Simulation summary

According to r2SCAN, Rh2MnIn in Fm-3m has a conventional cell volume (Z = 4) of 244.3 Å³.

At the MACE-MPA-0 (machine-learned potential) level, K2TaCl6 in Fm-3m shows a volume of the unit cell (Z = 4) of 1046 Å³.

At the PET-OMat-S+D3(BJ) (machine-learned potential) level, BiSrCsBr6 in P312 shows a cell volume V (Z = 1) of 385.1 Å³.

According to r2SCAN, MoCuO3 in P1 has a volume of the conventional unit cell (Z = 16) of 1082 Å³.

According to HSE06, GaLiBe2Se4 in I-42m has a volume of the conventional unit cell of 315.8 Å³ and a number of formula units Z of 2.

At the PBEsol level, SnIn7Ba2 in P-4m2 shows a volume of the conventional unit cell of 294.1 Å³ and a number of formula units Z of 1.

According to r2SCANh, ordered InAs0.875P0.125 in F-43m has a unit cell volume of 1783 Å³ and a number of atoms in the cell of 64.

According to PBEsol, Ca6SeTe5 in C2/m has a volume of the unit cell (24 atoms) of 723.4 Å³.

According to PBEsol, Bi2CdIr2La in P-4m2 has a unit cell volume (6 atoms) of 146.0 Å³.

According to HSE06+D3, zircon-type LuPO4 in I41/amd has a cell volume V (24 atoms) of 271.7 Å³.

According to r2SCAN+rVV10, UPdSe4 in P2/m has a cell volume of 146.9 Å³ and a number of formula units Z of 1.

At the HSE06 level, IrAg2Cu2Al5 in Cm shows a unit cell volume of 313.0 Å³, a number of formula units Z of 2 and a volume per atom of 15.65 Å³.